crystal & space group & system & functional & density of electronic states g(E) within roughly 0.4 eV on either side of the Fermi level [states/eV per atom] \\
\hline
AlCuTi & P$\bar{6}$m2, no. 187 & neutral Vac$_\text{Ti}$, 36-atom cell & SOGGA11 & 0.777 \\